- LaOS (Cmce), (310) surface: DFT (r2SCAN) surface energy 0.81 J/m2
- Mg3Si9B36C (R3m), at 300 K: DFT (r2SCAN) frequency below which heat is carried in 100 nm grains (90%) 428 cm-1
- K2LiAlH6 (R-3m), K vacancy, site 6c at 0 0 0.29: r²SCAN with HSE06 band edges (remark: further charges may be stable) unpaired electrons (charge 0) 1, unpaired electrons (charge -1) 0.00
- CsCl-type LuAu: DFT (r2SCAN) bulk modulus 106 GPa
- rhombohedral InBiSe$_2$ (indium bismuth selenide) (R3m, rhombohedral), +0.5% uniaxial strain along [1-100]: hybrid DFT (HSE06) mean electron mass 0.24 m_e
- monoclinic Cs$_2$SrThO$_4$ (cesium strontium thorium oxide) (P2/m, monoclinic): DFT (r2SCAN) energy of formation -2.77 eV/atom
- tetragonal MnNi$_2$Ir intermetallic (P4/mmm, tetragonal): DFT (r2SCAN) magnetisation 1.13 T, spin polarisation at Fermi level 28 %
- triclinic iron(III) arsenate (FeAsO$_4$) (P$\bar{1}$, triclinic): r²SCAN+U hole mass (at 3° from c) 4.2 m_e, hole mass (at 17° from the normal to the bc plane) 10 m_e, hole mass (at 20° from [110]) 19 m_e
- trigonal ordered GaP$_{0.375}$Sb$_{0.625}$ (P3m1, trigonal), on the lattice of Ga8As3Sb5: DFT (r2SCAN) mean distance to the nearest neighbour 2.528 Å, mean distance from the P site to its 4 nearest neighbours 2.499 Å
- trigonal ordered Sn$_{0.125}$Si$_{0.375}$Ge$_{0.5}$ (P3m1, trigonal), at 0.5 GPa: DFT (PBEsol) lowest optical phonon at the zone centre (negative if imaginary) 43.58 cm⁻¹
- tetragonal LaPd$_2$BiSb (lanthanum palladium bismuth antimonide) (P4/nmm, tetragonal): DFT (r2SCAN) electrons per atom (filled shells, Sb 5p) 3.5, band centre from the Fermi level (filled shells, Sb 5p) -3.41 eV
- hexagonal Pt$_2$ZrGa intermetallic (P6$_3$/mmc, hexagonal): DFT (r2SCAN) unscreened plasma energy of free electrons 4.37 eV, least unscreened plasma energy over polarisations 3.04 eV, lowest plasmon 14.18 eV, sunlight absorbed by an opaque piece 52 %, daylight through a 10 nm film 35 %, width of hyperbolic range 0.07 eV
- C12H12Cl3NO2 (P-1): r²SCAN+rVV10 electron mass (at 23° from [11−1]) 15 m_e, electron mass (at 20° from the normal to the bc plane) 19 m_e, electron mass (at 19° from c) 36 m_e
- diamond cubic elemental silicon, Li interstitial next to substitutional Au: hybrid DFT (HSE06) transition level above valence band (+1/0) 0.26 eV, transition level below conduction band (+1/0) 0.88 eV, transition level above valence band (0/-1) 0.73 eV, transition level below conduction band (0/-1) 0.42 eV, transition level above valence band (-1/-2) 1.11 eV, transition level below conduction band (-1/-2) 0.03 eV
- orthorhombic NaW$_2$O$_5$(AsO$_4$) (P2$_1$2$_1$2$_1$, orthorhombic): DFT (r2SCAN) energy of formation -2.06 eV/atom
- trigonal Y$_6$ZnGe$_2$S$_{14}$ (P3, trigonal): DFT (r2SCAN) (remark: signs depend on the cell's orientation) electrons' part of the Pockels coefficient (r13) 0.02 pm/V, electrons' part of the Pockels coefficient (r51) 0.02 pm/V, electrons' part of the Pockels coefficient (r33) 0.17 pm/V, electrons' part of the Pockels coefficient (r22) 0.13 pm/V, electrons' part of the Pockels coefficient (r41) 0.00 pm/V, electrons' part of the Pockels coefficient (r11) -0.03 pm/V